Simulation summary

- Co2Al2PbSi in Imma: DFT-PBEsol unit cell volume 365.0 Å³, number of atoms in the cell 24
- B2 NiGa: DFT-PBE volume of the conventional unit cell 25.01 Å³, number of atoms in the cell 2
- CdIn5 in P4/mmm: DFT-r2SCAN unit cell volume 153.0 Å³, number of atoms in the cell 6
- ZrSnPtTe6 in Cm: HSE06+D3(BJ) unit cell volume 486.6 Å³, number of formula units Z 2
- Mn3Fe5Co in Imm2: PET-OMat-S (machine-learned potential) cell volume V 202.8 Å³, number of formula units Z 2
- HfMoN2 in P-6m2: DFT (LDA) unit-cell volume (4 atoms) 41.59 Å³
- Hf2TaNb2CN4 in Cm: DFT-PBE unit cell volume 229.0 Å³, number of formula units Z 2, volume per atom 11.45 Å³
- Cu2O in Cmce: r2SCAN+U volume of the conventional unit cell 599.0 Å³, number of atoms in the cell 48
- monoclinic nickel tungstate: DFT (LDA) (remark: not the ground state) cell volume 120.1 Å³, number of formula units Z 2
- NbMoCN in R3m: optB86b-vdW unit-cell volume (hexagonal axes, 12 atoms) 130.4 Å³
- HfNb2N3 in P-3m1: SevenNet-l3i5 (machine-learned potential) volume of the conventional unit cell 67.28 Å³, number of atoms in the cell 6, volume per atom 11.21 Å³
- Hf4NiZn in P4/mcc: DFT-r2SCAN conventional cell volume 222.6 Å³, number of atoms in the cell 12
- Ca2Cu2SiGe in P-6m2: vdW-DF-cx (remark: doubtful: it relaxed to a cell whose proportions differ from the given one's by over 8%) cell volume V 117.1 Å³, number of formula units Z 1
- Mn3GeC in Pm-3m: DFT-r2SCAN unit-cell volume 63.90 Å³, number of formula units Z 1
- Rb2RuI6 in Fm-3m: MACE-MPA-0 (machine-learned potential) unit cell volume 1512 Å³, number of atoms in the cell 36, volume per atom 41.99 Å³
- tetragonal TlInSe2 in I4/mcm: LAK unit cell volume 500.0 Å³, number of atoms in the cell 16
- Ga3AlAs3Sb in P3m1: DFT-PBE cell volume V 202.9 Å³, number of formula units Z 1, volume per atom 25.36 Å³
- Ca2GdTaO6 in P21: DFT-r2SCAN unit cell volume (Z = 2) 263.4 Å³
- SrPdCuGe2 in I-4m2: DFT (LDA) unit-cell volume 182.4 Å³, number of formula units Z 2
- Na2ScGaS4 in I-4: DFT-PBEsol unit cell volume (Z = 2) 388.4 Å³
- RhNi in P4/mmm: vdW-DF2 unit cell volume (Z = 1) 27.47 Å³
- rock-salt GaTe in Fm-3m: optB88-vdW cell volume V 208.9 Å³, number of atoms in the cell 8, volume per atom 26.11 Å³
- PtCoNi2Ge4 in Pm: DFT-r2SCAN unit cell volume (8 atoms) 111.5 Å³, volume per atom 13.94 Å³
- Zr2NbRh2 in Immm: HISS unit cell volume 186.4 Å³, number of formula units Z 2